crystal, symmetry, functional, result
ZnSnF6, R-3, PET-OMat-S (machine-learned potential), volume of the conventional unit cell (hexagonal axes) 349.9 Å³; number of formula units Z 3
Gd2Ru3Ge5, Ibam, r2SCAN meta-GGA, volume of the conventional unit cell (Z = 4) 708.0 Å³; volume per atom 17.70 Å³